In2SnTeO8 [Cmmm], at 6 GPa by PBEsol -> wavenumber of the lowest-lying optical phonon at the Brillouin zone centre (negative if imaginary) 37.07 cm⁻¹
Ag3NbPdPt [Pm, monoclinic], Pm-type ordering by HSEsol -> calculated VBM–CBM gap 0.00 eV
NiPdSe4 [P2/m, monoclinic] by HSE06 -> calculated band gap energy E_g of the free-standing monolayer 0.67 eV
AlPd12Sn3 [P4/mmm, tetragonal] by r²SCAN -> lightness (L*) 85, CIE a* -1, CIELAB b* 2, C*_ab 3
Al2Ba3Ge3 [Cmcm, orthorhombic] by r²SCAN -> heat of formation -0.59 eV/atom
GaNi2PtSc4 [R-3m, rhombohedral] by HSEsol -> calculated VBM–CBM gap 0.00 eV
AlNbV2 [P4/mmm, tetragonal] by r²SCAN -> Nb–V nearest-neighbor distance 2.72 Å, V–Al nearest-neighbor distance 2.72 Å
C12H8CuN10 [P2_1/c, monoclinic] by r2SCAN+rVV10 -> energy above the ground-state hull 310 meV/atom, atomisation energy per atom 5.11 eV/atom, theoretical density 1.74 g/cc
AgMgRbTe2 [I-4m2, tetragonal] by r²SCAN -> heat of formation -0.92 eV/atom
Mn4GaAl5 [C2/m], (010) surface, 7.9 Å film by r²SCAN -> N(E) within ~0.2 eV of E_F 0.583 states/eV per atom, electron spin polarization in an energy window around E_F -27.46 %, maximum atom-resolved spin moment 3.787 μ_B
Ga4InSb5 [R3m, rhombohedral], (0001)-plane biaxial strain: -1.2% by r²SCAN -> wavenumber of the lowest-lying optical phonon at the Brillouin zone centre (negative if imaginary) 29.89 cm⁻¹
Al2Fe3La5 [I2_13, cubic] by r²SCAN -> occupation n_3p per Al atom 2.2, DOS-weighted average of E − E_F over occupied Al 3p states -1.90 eV
strontium zincate [Pnma, orthorhombic], for T = 600 K by r²SCAN -> cubic anharmonic force as a percentage of the harmonic force at classical thermal displacements 29, four-phonon scattering as a percentage of all scattering of heat-carrying phonons 11, percentage of κ_lat carried by phonon coherences 17
AsAuBa2 [R-3m, rhombohedral] by SCAN+rVV10 -> energy relative to the Fm-3m phase 70.27 meV/atom
AuCuV [P4/nmm, tetragonal] by r²SCAN -> calculated band gap with SOC 0.00 eV
Cu3STe3V [R3m, rhombohedral], mobile holes (h⁺) by r2SCAN + spin-orbit coupling (remark: The undoped crystal's own electrons and holes change the coefficient by 10 μV/K or more up to 10¹⁸ per cm³ at 600 K and up to 10¹⁹ at 900 K, and the second set's often at heavier doping and lower temperature too. Those values hang on the gap, and on giving electrons and holes the same relaxation time. r2SCAN usually makes a gap too narrow. HSE06 gives these bands a gap of 0.99 eV) -> S at carrier concentration 1e+18 cm⁻³ and T = 900 K 258 μV/K, S at carrier concentration 1e+19 cm⁻³ and T = 900 K 292 μV/K, S at carrier concentration 1e+20 cm⁻³ and T = 900 K 207 μV/K, S at carrier concentration 1e+21 cm⁻³ and T = 900 K 113 μV/K